When tetragonal Cl [#139] is calculated with rev-vdW-DF2 (remark: doubtful), the unit-cell parameter c is 6.593 Å. We ran r²SCAN on rhombohedral ClF2Rb [#166] (remark: doubtful: two programs disagree under PBEsol) and found that its unit-cell parameter c is 16.58 Å. We ran r²SCAN on tetragonal ClSbSr4Te2 [#139] (-2.4% biaxial strain in the (100) plane) and found that its unit-cell parameter c is 13.05 Å, its volumetric mass density is 4.535 g/cm³, its mean nearest-neighbour distance is 3.217 Å, its shortest bond length from Sr to its first coordination sphere is 3.209 Å, its maximum first-shell bond length around strontium is 3.323 Å and its perpendicular strain ε_⊥ along the (100) normal is 0.651 %. We ran GGA-PBEsol on hexagonal FePdS2 [#187] (-3% uniaxial strain along [0001]) (remark: doubtful) and found that its unit-cell parameter c is 7.051 Å, its shortest bond length from S to its first coordination sphere is 2.208 Å, its maximum first-shell bond length around sulfur is 2.216 Å and its strain averaged over the two transverse directions is 0.824 %. When BaAu2GaIn [F222] is calculated with r²SCAN, the unit-cell parameter c is 11.64 Å, the volumetric mass density is 9.568 g/cm³, the mean nearest-neighbour distance is 2.905 Å and the average distance d_avg from Ga to the 4 nearest atoms is 2.743 Å. When tetragonal CuO [#131] (-1.6% uniaxial strain along [100]) is calculated with r²SCAN, the unit-cell parameter c is 5.146 Å, the volumetric mass density is 6.202 g/cm³, the mean nearest-neighbour distance is 1.926 Å, the shortest bond length from Cu to its first coordination sphere is 1.923 Å, the maximum first-shell bond length around copper is 1.937 Å and the strain averaged over the two transverse directions is 0.406 %. When unstrained CuO (tenorite, C2/c) is measured, the density is 6.508 g/cm³ (299 K).